Simulation summary

## NaLaSn₂(P₂S₆)₂ (P1, #1)
r2SCAN meta-GGA results
volume of the conventional unit cell: 466.8 Å³
number of formula units Z: 1
volume per atom: 23.34 Å³

## magnesium cadmium zinc oxide Mg₆CdZnO₈ (P4/mmm, #123)
r2SCAN meta-GGA results
volume of the conventional unit cell: 159.9 Å³
number of formula units Z: 1